AgHgS (C2/m, no. 12); HSE06; unit cell volume 312.1 Å³; number of atoms in the cell 12
Sc3Si2Zn4 (P-62m, no. 189); r²SCAN; unit cell volume (Z = 1) 147.7 Å³
CCl2Zr2 (P-3m1, no. 164); r2SCAN+D4; conventional cell volume (5 atoms) 92.85 Å³
CsTlSnF6 (P3m1); PBE; unit cell volume (9 atoms) 189.3 Å³
FrLi3S2 (P-3m1, no. 164); BLYP+D4+SOC; unit cell volume 200.7 Å³; number of atoms in the cell 6
Nb5Pt (C2/m); HSE06; unit cell volume 207.7 Å³; number of formula units Z 2; volume per atom 17.31 Å³
BeHgTe4Zn2 (I-42m, no. 121); PBE; volume of the unit cell (32 atoms) 969.7 Å³; volume per atom 30.30 Å³
Ga2MnPt8 (C2/m, no. 12); r²SCAN; unit-cell volume (Z = 2) 331.3 Å³
GeHf2N4 (R3m, no. 160); LDA; volume of the unit cell (hexagonal axes, Z = 6) 500.6 Å³; volume per atom 11.92 Å³
MgZnCr2O6 (R3); PBE+U; volume of the unit cell (hexagonal axes) 308.4 Å³; number of formula units Z 3
Hf7Si8V (Pmmm, no. 47); r²SCAN; volume of the conventional unit cell 270.7 Å³; number of atoms in the cell 16; volume per atom 16.92 Å³
Fe2O10Zn7 (R3m, no. 160); r2SCAN+U; cell volume V (hexagonal axes) 656.1 Å³; number of atoms in the cell 57
AsCsPRu2 (Cmcm, no. 63); BEEF-vdW; unit-cell volume (Z = 4) 491.5 Å³
AlN2Sc (P4/mmm, no. 123); PET-MAD-S 1.6+D3(BJ) (machine-learned potential); unit cell volume 39.33 Å³; number of formula units Z 1
strontium zinc oxysulfide (Cmcm, no. 63); r²SCAN; unit-cell volume (16 atoms) 281.3 Å³
TaNbN (P4/nmm); BEEF-vdW; volume of the unit cell 79.77 Å³; number of formula units Z 2; volume per atom 13.30 Å³
PdSeTe (P3m1, no. 156); optB86b-vdW; cell volume 66.26 Å³; number of formula units Z 1
CoGa (P213, no. 198); r²SCAN; volume of the unit cell 98.02 Å³; number of formula units Z 4
Mg3Y2Zn3 (R3m, no. 160); r²SCAN; conventional cell volume (hexagonal axes) 495.4 Å³; number of formula units Z 3; volume per atom 20.64 Å³
STeZn2 (R3m, no. 160); Stillinger-Weber (force field); unit cell volume (hexagonal axes) 291.4 Å³; number of formula units Z 3
Al8AsSb7 (Fmm2, no. 42); PBEsol; cell volume V 1821 Å³; number of atoms in the cell 64
YbCl2 (Fm-3m); r2SCAN+rVV10; conventional cell volume (12 atoms) 293.6 Å³; volume per atom 24.47 Å³
Ba3N4W (Pbca, no. 61); HSE06; unit cell volume 1391 Å³; number of atoms in the cell 64
BC2Mg2 (I4/mmm, no. 139); MS-B86bl; volume of the conventional unit cell (Z = 2) 117.6 Å³
NO2TiY (I212121, no. 24); PBEsol; volume of the unit cell 226.1 Å³; number of formula units Z 4; volume per atom 11.31 Å³
HgSe8Zn7 (P3m1, no. 156); PBEsol; volume of the unit cell 369.5 Å³; number of formula units Z 1; volume per atom 23.09 Å³
Li2Ca2MgO4 (R-3m); r²SCAN; unit cell volume (hexagonal axes) 292.9 Å³; number of formula units Z 3; volume per atom 10.85 Å³
BrCl2ILi4 (I-4, no. 82); PBEsol; cell volume 386.7 Å³; number of formula units Z 2
Co3Fe2Ga (P-3m1, no. 164); MACE-MPA-0 (machine-learned potential); conventional cell volume (Z = 2) 141.3 Å³
MnCo2Al4 (R-3m); r²SCAN; unit cell volume (hexagonal axes, 21 atoms) 277.2 Å³
LiRhSn4 (I4/mcm, no. 140); PBE; unit cell volume (24 atoms) 516.5 Å³
1T-titanium(IV) telluride; MS2; cell volume (3 atoms) 79.92 Å³